Calculated properties

[r2SCAN meta-GGA] Zr5MnFe4 intermetallic (P4/mmm, no. 123): computed energy band gap = 0.0 eV
[r²SCAN+rVV10] Sr6SbP2Cl3 (C2/m, no. 12): E_above_hull = 57 meV atom⁻¹, atomization energy per atom = 4.04 eV per atom, crystallographic density Dx = 3.62 g/cc, formation energy E_f calculated with spin–orbit coupling (SOC) = -1.917 eV per atom
[r2SCAN meta-GGA] HfPdAl (P-62m): imaginary part of the interband dielectric function at 3 eV = 13, imaginary part of the interband dielectric function at 5 eV = 11
[r2SCAN meta-GGA] La5Au4In intermetallic (P4/mmm, no. 123): rigidity modulus = 20.6 GPa, Young's modulus = 55.9 GPa, ν = 0.36, crystallographic density Dx = 9.60 g/cc, inverse volume compressibility = 66.8 GPa, elastic anisotropy index Aᵁ = 0.08
[DFT (PBEsol)] Ag5In intermetallic (R32, no. 155): minimum optical phonon frequency ω_min at the Γ point (imaginary modes negative) = 70.31 cm^-1
[r2SCAN meta-GGA] MgSrP2O7 (P2_1/c, no. 14): avg. Bader vol. (Sr) = 16.9 Å³, avg. Bader vol. (Mg) = 5.0 Å³, avg. Bader vol. (P) = 2.7 Å³, avg. Bader vol. (O) = 16.0 Å³
[HSE06 hybrid DFT] wurtzite GaN (P63mc), As on N's site next to C on Ga's site (remark: As_N–C_Ga(+1) can rearrange into a lower defect; As_N–C_Ga can rearrange into a lower defect): pairing energy for Fermi level in the middle of the gap (positive if bound) = 1.70 eV, pairing energy for Fermi level at the conduction band minimum (positive if bound) = 1.70 eV, pairing energy for neutral defects (positive if bound) = 1.70 eV
[DFT-LDA] Ir8PdPt intermetallic (P4/m, no. 83): volume = 14 A^3/atom
[r²SCAN+U] V2CuTe2O10 (P-1, no. 2): Vzz(Cu) = 17.5 ×10²¹ V/m², η of the EFG at Cu = 1, Cu NQCC (absolute value) = 92.8 MHz, highest nuclear quadrupole resonance frequency of copper = 53.6 MHz, Vzz(V) = -4.50 ×10²¹ V/m², η of the EFG at V = 0.44
[r²SCAN+rVV10 with HSE06 band edges] cubic Rb2O(100)/cubic Ca3BiN(110) heterojunction, coincidence cell 3: hole barrier from the film into the substrate = -2.02 eV, electron barrier from the substrate into the film = 0.0190 eV
[DFT (PBEsol)] Ti4Ag intermetallic (I4/mmm, no. 139): N(E) within ~0.4 eV of EF = 1.165 states/eV per atom
[r²SCAN with HSE06 band edges] Sr4Ta2O9 (P63/m), F on O's site, site 12i at 0.08 0.35 0.6: N_unpaired (q = +1) = 0.00, N_unpaired (q = 0) = 1, N_unpaired (q = -1) = 0.00
[r2SCAN meta-GGA] LaRhSn2 intermetallic (R-3m, no. 166), cobalt incorporated on the rhodium sublattice, 1 in 8: N(E) within ~0.4 eV of EF = 0.542 states/eV per atom
[r2SCAN meta-GGA] AgIn2Ga intermetallic (P4/mmm, no. 123): volume = 21 A^3/atom
[HSE06 hybrid DFT] C (Fd-3m, no. 227), substitutional iodine impurity: emission FWHM at 300 K for electron capture in charge state +2 = 0.48 eV
[r²SCAN+rVV10] orthorhombic PtGe2(110) on hexagonal MoS2(0001) (remark: this method failed a lab check: work of separation): work per unit area to separate the interface into two free surfaces = 0.45 J/m2